Simulation summary

DFT-r2SCAN gives ScCuSrSe₃ (P2₁/m) a cell volume (Z = 2) of 282.4 Å³.
PBEsol+D3(BJ) predicts that wurtzite ZnO (P63mc) has a cell volume of 46.36 Å³, a number of formula units Z of 2 and a volume per atom of 11.59 Å³.